{"formula": "a-Si0.8Ti0.2O2 on GaN", "xc": "r²SCAN with hybrid band edges", "remark": "a learned potential made the glass", "valence band offset (barrier for holes) [eV]": 2.39}
{"formula": "C9H10EuN3O9", "sg": "P-1", "xc": "r²SCAN+rVV10", "hole mass parallel to the c-axis [m_e]": 3.6, "hole effective mass at 5° from the normal to the bc plane [m_e]": 34}
{"formula": "Ba2CuCl6", "sg": "P21/c", "xc": "r²SCAN+rVV10", "net magnetic moment μ [Bohr magnetons per atom]": 0.11}
{"formula": "Mg2Ir3Sn2", "sg": "No. 166", "xc": "r2SCAN", "bulk elastic modulus [GPa]": 142}
{"formula": "AuNb2Te4", "sg": "No. 12", "xc": "r²SCAN+rVV10", "C_abs/V of a small sphere in water (400–700 nm) [μm²/μm³]": 11, "C_abs/V of a small sphere in water (700–1350 nm) [μm²/μm³]": 5.6}
{"formula": "PdIn6", "sg": "No. 123", "xc": "r2SCAN", "average volume per atom [Å³/atom]": 24.6}
{"formula": "CaV2O4", "sg": "No. 20", "xc": "HSE06", "theoretical Eg (direct) [eV]": 2.92, "expt.": "CaV2O4 (Pnma): optical gap = 0.07 eV (onset of optical conductivity, optical conductivity from reflectivity)"}
{"formula": "Ca3Ga3Ge2SbO14", "sg": "No. 150", "xc": "PBEsol", "net magnetic moment μ [Bohr magnetons per atom]": 0.00}
{"formula": "Fr3CuAg2Bi2", "sg": "No. 12", "case": "at the lattice parameters of Fr3CuAg2Sb2", "xc": "DSH", "theoretical minimum direct energy gap [eV]": 1.895}
{"formula": "RaCe2VO5", "sg": "No. 71", "xc": "r²SCAN+U", "theoretical band gap Eg [eV]": 0.47}
{"formula": "AgGePS", "sg": "No. 160", "xc": "r2SCAN", "a-axis lattice constant [Å]": 3.817, "lattice constant c [Å]": 20.35, "mass per unit volume [g/cm³]": 4.725, "⟨dNN⟩ [Å]": 2.268, "average distance d_avg from Ag to the 4 nearest atoms [Å]": 2.500}
{"formula": "NiSeO2", "sg": "P1", "xc": "r²SCAN+U", "mean Bader effective charge QB of Ni [e]": 1.17, "mean Bader effective charge QB of Se [e]": 1.05, "mean Bader effective charge QB of O [e]": -1.11}
{"formula": "VZnGa", "sg": "No. 194", "xc": "r2SCAN", "net magnetic moment μ [Bohr magnetons per atom]": 0.55}
{"formula": "L12 AgAu3", "sg": "No. 221", "xc": "r2SCAN", "wavelength at the reflectance minimum [nm]": 460, "reflectivity at the bottom of the spectral dip [%]": 38}
{"formula": "Mg2TeS", "sg": "P3m1", "case": "interstitial S, in the growth that favours it most", "xc": "r²SCAN+rVV10 with HSE06 band edges", "remark": "further charges may be stable", "formation energy E_f of the defect with charge 0 for a Fermi level at the top of the valence band [eV]": 2.27, "formation energy E_f of the defect with charge -1 for a Fermi level at the top of the valence band [eV]": 3.58, "formation energy E_f of the defect with charge -2 for a Fermi level at the top of the valence band [eV]": 4.66}
{"formula": "ordered In2.5Al0.5Cl4", "sg": "No. 216", "xc": "r²SCAN+rVV10 shifted to the HSE06 gap", "direct optical absorption onset E_onset at 10 μm⁻¹ [eV]": 4.10, "absorption coefficient at 589 nm from direct transitions [per μm]": 0.00, "ideal solar conversion efficiency of a 0.5 micron thick PV cell without phonon-assisted absorption [%]": 0.0}